Calculated properties

We ran rev-vdW-DF2 on 1T-TaTe2 (P-3m1, no. 164) and found that its lowest ω_opt(Γ) (< 0 if imaginary) is 111.5 cm⁻¹.
We ran r2SCAN shifted to the HSE06 gap on Y2O2Se (P-3m1, no. 164) and found that its refractive index extrapolated to infinite wavelength is 2.23, its electronic contribution to the dielectric constant is 4.99, its refractive index n (λ = 589 nm) is 2.31, its birefringence in the long-wavelength limit is 0.036, its birefringence at 589 nm is 0.036 and its V_d is 24.
We ran r2SCAN+rVV10 on zinc silicon arsenide (110) (I-42d)/barium fluoride (110) (Fm-3m) and found that its interfacial work of separation is 0.23 J/m2, its shortest interatomic distance across the interface is 2.79 Å and its interface dipole potential step ΔV is 0.63 eV.
We ran r²SCAN on Sr4CaFe2O6S2 (P-4m2, no. 115) and found that its Ca-site V_zz is -3.14 ×10²¹ V/m², its asymmetry parameter of the electric field gradient at Ca is 0.00, its Ca NQCC (absolute value) is 3.10 MHz, its highest zero-field quadrupole resonance frequency of the Ca nuclei is 0.665 MHz, its Fe-site V_zz is 3.27 ×10²¹ V/m² and its asymmetry parameter of the electric field gradient at Fe is 0.02.